r2SCAN+rVV10 run on TaIrSn (F-43m) finished: volume = 19.6 Å³ per atom
DFT (PBEsol) run on Ge, sheet finished: lowest optical phonon at the zone centre (negative if imaginary) = -131.2 cm⁻¹
DFT (r2SCAN) run on rock-salt CsBr (Fm-3m) (remark: doubtful) finished: hole mass (harmonic mean over directions) = 1.655 m_e
CHGNet 0.3.0+D3(BJ) (machine-learned potential) run on Hf2S6Zr (No. 148) finished: volume = 22.2 Å³ per atom
DFT (r2SCAN) run on Re3TaV2 (No. 123), treated as non-magnetic finished: bulk modulus = 299 GPa
DFT (r2SCAN) run on Y2NbBe4S (P-6m2) finished: energy of formation = -0.69 eV per atom
r2SCAN+rVV10 run on Br4CaSn (No. 26) finished: density = 4.63 g/cm³, cohesive energy = 3.46 eV/atom
hybrid DFT (HSE06) run on CaMnO6Tc2 (No. 146) finished: largest atomic moment = 4.09 μB, magnetisation = 0.10 T, lead of parallel spins over the best other order = -100 meV per magnetic atom
DFT (PBE) run on (10-10) lutetium fluoride surface (No. 164), thickness t = 10.1 Å finished: surface electron affinity = 2.16 eV
DFT (PBEsol) run on ordered SrTe0.25Se0.75 (No. 221) finished: volume = 31.5 Å³ per atom
DFT (r2SCAN) run on As4FeNi (No. 10) finished: lead of parallel spins with both orders on one structure = -7.8 meV per magnetic atom, change of the lead of parallel spins for each 1% more volume = -0.06 meV per magnetic atom, size of the moments with parallel spins over that in the opposed order = 1.01, excess volume of parallel spins over the opposed order = -0.01 %
DFT (r2SCAN) run on CrPV (No. 62) finished: volume = 12.3 Å³ per atom